DFT results

Task: estimate the r²SCAN result for La3SbO7 in Cmcm.
Answer: volume of the conventional unit cell 661.3 Å³, number of formula units Z 4 and volume per atom 15.03 Å³

Task: estimate the GGA-PBEsol result for cubic CsPbF3 in Pm-3m.
Answer: volume of the conventional unit cell (Z = 1) 110.8 Å³

Q: What does PET-MAD-S 1.6 (machine-learned potential) give for Cu3Zn in P63/mmc?
A: The volume of the conventional unit cell (Z = 2) is 95.27 Å³.

Task: estimate the GGA-PBEsol result for Mg3Se5Zn2 in I-4m2.
Answer: volume of the conventional unit cell 491.3 Å³, number of formula units Z 2 and volume per atom 24.57 Å³